DFT results

Crystal, Theory, Remark, Total (electronic + ionic) out-of-plane dielectric constant of the film
Fd-3m C(100) on P63mc MoN(10-10), r2SCAN+rVV10, this method missed its lab check, 5.81
orthorhombic YF3 (010)/fcc Cu (110), r2SCAN+rVV10, this method missed its lab check, 8.95
Fd-3m La2Zr2O7(110) on Fm-3m Au(111), r2SCAN+rVV10, this method missed its lab check, 28.0
orthorhombic YAlO3 (110)/hexagonal Co (10-11), r2SCAN+rVV10, this method missed its lab check, 16.1